Ni3Sn4(001) [C2/m] contact on BaHI(001) [P4/nmm]
functional: r2SCAN+rVV10 with HSE06 band edges
remark: this method failed a lab check: a barrier's change between two metals on one substrate
n-type SBH: 1.33 eV
p-type SBH: 2.16 eV

MgTa2O6 (magnesium ditantalate) [Pbcn, orthorhombic], Mg interstitial (Mg_i)
functional: r2SCAN with HSE06 band edges
remark: further charges may be stable
ZPL position for hole capture by a center of charge +1: 4.90 eV
average phonon energy for hole capture in charge state +1: 79 meV
emission peak energy for radiative hole capture in charge state +1: 4.11 eV

inverse spinel magnesium orthostannate [Imma, orthorhombic], vacancy on the Mg sublattice (V_Mg), 4c site at fractional coordinates (0.25, 0.25, 0.25), growth optimized for forming this defect
functional: r2SCAN with HSE06 band edges
defect formation energy ΔHD,q (q = +2, EF = EV): 4.04 eV
defect formation energy ΔHD,q (q = 0, EF = EV): 4.92 eV
defect formation energy ΔHD,q (q = -1, EF = EV): 5.79 eV
defect formation energy ΔHD,q (q = -2, EF = EV): 8.50 eV

ScFe3Rh4 [P4/mmm]
functional: r2SCAN meta-GGA
μ_Sc: -0.10 μB
μ_Rh: 0.88 μB

Mg3Ga4Al4 [Immm, orthorhombic]
functional: r2SCAN meta-GGA
ε″ (interband, 0.5 eV): 91
ε″ (interband, 0.75 eV): 86
ε″ (interband, 1 eV): 64
ε″ (interband, 1.25 eV): 53
ε″ (interband, 1.5 eV): 43
ε″ (interband, 2 eV): 32

Zr2ZnAl [Cmmm]
functional: r2SCAN meta-GGA
formation energy from the elements: -0.38 eV per atom

La2SiO5 (lanthanum monosilicate) [P21/c, monoclinic], substitutional Ca on the La site (Ca_La) (8-fold site), substituted fraction x = 1/8
functional: HSE06 hybrid DFT
lattice parameter a: 9.166 Å
lattice parameter b: 7.828 Å
lattice parameter c: 6.937 Å
average bond length at the dopant site (8 nearest neighbors): 2.510 Å
relative variation of the volume per atom: -0.016 %

Li2NbVSe4 [P-6m2]
functional: DFT (PBEsol)
directionally averaged hole effective mass (harmonic mean): 0.973 m₀
modulus of rigidity (Hill average): 50.73 GPa
aggregate Young's modulus Y (VRH): 123.2 GPa
C11: 159.1 GPa
C12: 41.36 GPa